DFT results

1. Zn6AgCa2 (space group Fm-3m, no. 225): r2SCAN E_hull 117 meV per atom, cohesive energy (E_coh) 1.92 eV/atom, electronic DOS g(E_F) 0.52 per eV per atom, Sommerfeld parameter γ from the bare DOS at E_F 10.89 mJ/(mol K²), crystal density 5.47 g/cm^3
2. RhCu7 (space group Fm-3m): r2SCAN E_hull 2 meV per atom, cohesive energy (E_coh) 4.09 eV/atom, electronic DOS g(E_F) 0.46 per eV per atom, Sommerfeld parameter γ from the bare DOS at E_F 8.64 mJ/(mol K²), crystal density 9.62 g/cm^3
3. Pd12Sr (space group I4/mmm, no. 139): r2SCAN E_hull 42 meV per atom, cohesive energy (E_coh) 4.06 eV/atom, electronic DOS g(E_F) 1.47 per eV per atom, Sommerfeld parameter γ from the bare DOS at E_F 45.2 mJ/(mol K²), crystal density 10.47 g/cm^3
4. IrMg2Ca (space group Pnma, no. 62): r2SCAN E_hull 0.0 meV per atom, cohesive energy (E_coh) 3.55 eV/atom, electronic DOS g(E_F) 0.41 per eV per atom, Sommerfeld parameter γ from the bare DOS at E_F 3.84 mJ/(mol K²), crystal density 5.41 g/cm^3, formation energy E_f calculated with spin–orbit coupling (SOC) -0.374 eV/atom
5. Sn4Bi2Se7 (space group C2/m, no. 12): r²SCAN+rVV10 E_hull 58 meV per atom, cohesive energy (E_coh) 3.32 eV/atom, electronic DOS g(E_F) 0.06 per eV per atom, Sommerfeld parameter γ from the bare DOS at E_F 1.8 mJ/(mol K²), crystal density 6.49 g/cm^3, formation energy E_f calculated with spin–orbit coupling (SOC) -0.370 eV/atom [measured: Sn4Bi2Se7 (cubic, Fm-3m): density = 6.581 g/cm³ (calculated from X-ray cell)]
6. CuNi2Fe3P6O24 (space group R3, no. 146): r²SCAN+U E_hull 102 meV per atom, electronic DOS g(E_F) 0.37 per eV per atom, Sommerfeld parameter γ from the bare DOS at E_F 31.7 mJ/(mol K²), crystal density 3.59 g/cm^3
7. VIr2Si (space group P4/mmm, no. 123): r2SCAN E_hull 74 meV per atom, cohesive energy (E_coh) 6.53 eV/atom, electronic DOS g(E_F) 0.36 per eV per atom, Sommerfeld parameter γ from the bare DOS at E_F 3.36 mJ/(mol K²), crystal density 14.28 g/cm^3, formation energy E_f calculated with spin–orbit coupling (SOC) -0.612 eV/atom
8. Zn8Ag3Ba3 (space group Immm, no. 71): r2SCAN E_hull 92 meV per atom, cohesive energy (E_coh) 2.07 eV/atom, electronic DOS g(E_F) 0.53 per eV per atom, Sommerfeld parameter γ from the bare DOS at E_F 17.4 mJ/(mol K²), crystal density 6.32 g/cm^3
9. SnRh6V (space group P4/mmm, no. 123): r2SCAN E_hull 0.0 meV per atom, cohesive energy (E_coh) 5.44 eV/atom, electronic DOS g(E_F) 0.59 per eV per atom, Sommerfeld parameter γ from the bare DOS at E_F 11.04 mJ/(mol K²), crystal density 11.46 g/cm^3, formation energy E_f calculated with spin–orbit coupling (SOC) -0.367 eV/atom
10. Mg3La5 (space group P4/mmm, no. 123): r2SCAN E_hull 9 meV per atom, cohesive energy (E_coh) 3.19 eV/atom, electronic DOS g(E_F) 0.89 per eV per atom, Sommerfeld parameter γ from the bare DOS at E_F 16.72 mJ/(mol K²), crystal density 4.77 g/cm^3
11. Ti5Al (space group P-62m): r2SCAN E_hull 38 meV per atom, cohesive energy (E_coh) 4.66 eV/atom, electronic DOS g(E_F) 0.74 per eV per atom, Sommerfeld parameter γ from the bare DOS at E_F 10.50 mJ/(mol K²), crystal density 4.36 g/cm^3
12. RuY3La (space group Cm, no. 8): r2SCAN E_hull 65 meV per atom, cohesive energy (E_coh) 4.69 eV/atom, electronic DOS g(E_F) 0.83 per eV per atom, Sommerfeld parameter γ from the bare DOS at E_F 9.75 mJ/(mol K²), crystal density 5.72 g/cm^3
13. Cu5Mn (space group Cmmm, no. 65): r2SCAN E_hull 25 meV per atom, cohesive energy (E_coh) 3.79 eV/atom, electronic DOS g(E_F) 0.34 per eV per atom, Sommerfeld parameter γ from the bare DOS at E_F 4.80 mJ/(mol K²), crystal density 8.58 g/cm^3
14. Mo6V5Ti (space group Immm, no. 71): r2SCAN E_hull 27 meV per atom, cohesive energy (E_coh) 5.26 eV/atom, electronic DOS g(E_F) 0.88 per eV per atom, Sommerfeld parameter γ from the bare DOS at E_F 24.8 mJ/(mol K²), crystal density 8.39 g/cm^3
15. Zn4Ni15Cr (space group P4/mmm, no. 123): r2SCAN E_hull 13 meV per atom, cohesive energy (E_coh) 4.05 eV/atom, electronic DOS g(E_F) 0.67 per eV per atom, Sommerfeld parameter γ from the bare DOS at E_F 31.8 mJ/(mol K²), crystal density 9.02 g/cm^3
16. Rh2Sr2Br (space group P63/mmc, no. 194): r²SCAN+rVV10 E_hull 0.0 meV per atom, cohesive energy (E_coh) 4.33 eV/atom, electronic DOS g(E_F) 0.49 per eV per atom, Sommerfeld parameter γ from the bare DOS at E_F 5.80 mJ/(mol K²), crystal density 5.62 g/cm^3